Q: What does HSE06 give for SbTeSe (space group #2) (remark: doubtful: the cell's symmetry or starting geometry may have kept it from a lower structure)?
A: The unit-cell volume is 188.2 Å³ and the number of atoms in the cell is 6.

Task: estimate the r²SCAN result for HfFe5B2 (space group #71).
Answer: cell volume V 176.4 Å³ and number of formula units Z 2

Task: estimate the PBEsol result for Sr2In3Sn (space group #8).
Answer: unit cell volume (Z = 2) 349.9 Å³

Q: What does r2SCAN+rVV10 give for Li4H16AsP3C4O12 (space group #1)?
A: The unit cell volume is 394.3 Å³ and the number of atoms in the cell is 40.

Task: estimate the r²SCAN result for ordered Cd0.8Zn0.2Se (space group #166).
Answer: volume of the conventional unit cell (hexagonal axes) 665.3 Å³ and number of atoms in the cell 30

Q: What does SCAN give for AlBN2 (space group #160)?
A: The cell volume V (hexagonal axes, Z = 3) is 97.98 Å³.

Q: What does HSE06 give for Cd3BeS4 (space group #121)?
A: The volume of the conventional unit cell is 353.1 Å³ and the number of formula units Z is 2.

Task: estimate the r²SCAN result for ordered Sc0.5In0.5N (space group #143).
Answer: cell volume 1048 Å³, number of atoms in the cell 76 and volume per atom 13.79 Å³

Task: estimate the r²SCAN result for Mg3ScN3 (space group I4132).
Answer: unit cell volume 710.6 Å³, number of formula units Z 8 and volume per atom 12.69 Å³

Q: What does r²SCAN give for Pd12Pt3In (space group P4/mmm)?
A: The cell volume (16 atoms) is 243.7 Å³.

Task: estimate the r²SCAN result for Nb3Fe10Ga7 (space group #71).
Answer: volume of the conventional unit cell 532.8 Å³ and number of atoms in the cell 40

Q: What does HSE06+D3 give for C4H12Br4CuN2 (space group #15)?
A: The volume of the conventional unit cell (Z = 4) is 1144 Å³.